Simulation summary

crystal, space group, case, method, result
Cu4SnTe4, I-4, no spin, r2SCAN+rVV10, heat of formation 0.08 eV atom⁻¹
SnCrRh2, P4/mmm, -, r2SCAN, principal EFG component Vzz at the Rh site -4.71 ×10²¹ V/m²; EFG asymmetry parameter η at the Rh site 0.40; principal EFG component Vzz at the Cr site -1.73 ×10²¹ V/m²; EFG asymmetry parameter η at the Cr site 0.00; absolute value of eQV_zz/h at the chromium nucleus 6.29 MHz; maximum chromium nuclear quadrupole resonance (NQR) frequency 3.15 MHz
NaTlI2, R3m, -, r2SCAN, electron effective mass 0.62 m_e
In2IrLa8, C2/m, -, r2SCAN, g(EF) 0.95 per eV per atom